First-principles data

* B1 Ru2(0001) surface (P-6m2), slab: large: r2SCAN r²SCAN adsorption energy of N -1.96 eV, r²SCAN adsorption energy of O -1.09 eV, r²SCAN adsorption energy difference ΔE_N* − ΔE_O* -0.87 eV